DFT results

Ti$_{3}$C$_{2}$ (C2/m) was studied in DFT (r2SCAN), where its E$_{f}$ equals -0.9 eV/atom.
TaNb$_{3}$(PO$_{4}$)$_{6}$ (R3) was studied in DFT (r2SCAN), where its E$_{f}$ equals -2.6 eV/atom.
Within DFT (r2SCAN), Hf$_{3}$Co$_{2}$Pd (P4/mmm) is found to have an E$_{f}$ of -0.5 eV/atom.
Within DFT (r2SCAN), MoGe (P213) is found to have an E$_{f}$ of -0.1 eV/atom.